DFT results

With GGA-PBE, we obtain for Nb2MoB2 (Cmmm) a magnetic moment of 0.00 μB/formula unit.
Calculations on Cr2HgN (Pmmn) with r2SCAN meta-GGA (remark: another spin order may be lower) yield a total spin moment of 4.8 μB/formula unit.
Calculations on HT-clinoenstatite MgSiO3 with r2SCAN meta-GGA yield a magnetic moment of 0.00 μB/formula unit.
Calculations on Fe4Co5 (I4/mmm) with GAM yield a net magnetic moment of 20.80 μB per formula unit.
With r2SCAN meta-GGA, we obtain for half-Heusler TiFeSb a net magnetic moment of 0.98 μB/formula unit.
Calculations on CoAgAl (P3m1) with SCAN (remark: another spin order may be lower) yield a total magnetic moment of 1.56 μB per formula unit.
Calculations on CuGaGeS4 (I-4) with r2SCAN meta-GGA yield a net magnetic moment of 0.00 μB per formula unit.
Calculations on CdCoTe2 (P-4m2) with mBJ yield a magnetic moment per formula unit of 0.00 μB.